PBEsol predicts that Ca2Ga4Se3S5 (Pm) has a unit cell volume (14 atoms) of 315.5 Å³.
LDA gives AgCa (No. 63) a unit cell volume of 196.9 Å³ and a number of atoms in the cell of 8.
r2SCAN predicts that Sn4Fe2Ir2CaSr (No. 21) (remark: not the ground state) has a unit cell volume of 444.1 Å³ and a number of formula units Z of 2.
r2SCAN gives Mo2Hf4La (No. 65) a conventional cell volume (Z = 22) of 3353 Å³.
PBEsol predicts that Sr2NH (No. 166) has a unit-cell volume (hexagonal axes, 12 atoms) of 230.0 Å³ and a volume per atom of 19.17 Å³.
PBE gives FeNi (No. 221) a conventional cell volume (2 atoms) of 23.22 Å³ and a volume per atom of 11.61 Å³.
PW91 predicts that TaGe (No. 216) has a cell volume (8 atoms) of 200.5 Å³ and a volume per atom of 25.07 Å³.
SevenNet-l3i5 (machine-learned potential) gives Zr2HfO6 (Immm) a conventional cell volume (Z = 2) of 202.0 Å³.
r2SCAN predicts that Pt3ScSr2As4 (No. 115) has a cell volume of 207.9 Å³ and a number of atoms in the cell of 10.
PBEsol predicts that CoRh2Ge (No. 139) has a unit cell volume of 102.7 Å³ and a number of formula units Z of 2.
SevenNet-0 (machine-learned potential) predicts that Y3Bi2S (P-3m1) has a unit cell volume (6 atoms) of 166.9 Å³.
r2SCAN gives Y2PTe (C2/m) a cell volume V (Z = 2) of 207.6 Å³ and a volume per atom of 25.95 Å³.
r2SCAN predicts that Cr5Te8 (No. 10) has a volume of the unit cell of 345.7 Å³ and a number of atoms in the cell of 13.
r2SCAN predicts that Au2Cu3Y (No. 191) has a cell volume V of 100.8 Å³ and a number of atoms in the cell of 6.
PBEsol gives Rh2As (Fm-3m) a unit cell volume of 182.1 Å³, a number of atoms in the cell of 12 and a volume per atom of 15.17 Å³.
r2SCAN+rVV10 predicts that Cr2InBS6 (No. 12) has a unit-cell volume of 1509 Å³, a number of formula units Z of 8 and a volume per atom of 18.86 Å³.
PBEsol gives GeO2 (No. 119) a cell volume V of 411.3 Å³ and a number of formula units Z of 8.
PBE predicts that AlGaYN3 (No. 156) has a cell volume V of 65.97 Å³, a number of atoms in the cell of 6 and a volume per atom of 10.99 Å³.
r2SCAN+rVV10 gives Lu3InSe5 (P21/m) a unit cell volume of 484.2 Å³ and a number of atoms in the cell of 18.
PET-OMat-S (machine-learned potential) predicts that rock-salt SrSe (Fm-3m) has a unit cell volume (Z = 4) of 250.6 Å³ and a volume per atom of 31.32 Å³.
r2SCAN predicts that Ga2CaO4 (No. 227) has a cell volume (56 atoms) of 655.9 Å³.
rev-vdW-DF2 predicts that Sn2SSe3 (P-1) has a volume of the conventional unit cell of 321.4 Å³ and a number of formula units Z of 2.
LDA gives ZnCu2Ni (No. 123) a unit cell volume (4 atoms) of 43.90 Å³.
PET-OMat-S (machine-learned potential) predicts that hcp Hf (No. 194) has a cell volume V of 44.82 Å³ and a number of atoms in the cell of 2.
r2SCAN gives Mo4K5AsO16 (No. 2) a cell volume of 843.4 Å³, a number of formula units Z of 2 and a volume per atom of 16.22 Å³.
HSE06 predicts that Cu2S (No. 63) has a unit-cell volume of 206.0 Å³, a number of formula units Z of 4 and a volume per atom of 17.17 Å³.
r2SCAN gives Ag5BF8 (No. 82) a cell volume V (Z = 2) of 410.2 Å³.
r2SCAN predicts that Bi2Rh3La2 (No. 199) has a unit-cell volume (Z = 4) of 691.3 Å³.
HSEsol predicts that Zr3VC2P2 (P-3m1) has a unit cell volume of 224.6 Å³ and a number of formula units Z of 2.
HSE06 predicts that Ni2Ag2In5Bi (P3m1) has a unit cell volume of 211.3 Å³ and a number of atoms in the cell of 10.
r2SCAN+rVV10 gives AlInBaTe4 (No. 125) a cell volume (Z = 2) of 499.7 Å³.
r2SCAN predicts that Nb2NiN4 (No. 2) has a cell volume (14 atoms) of 164.8 Å³.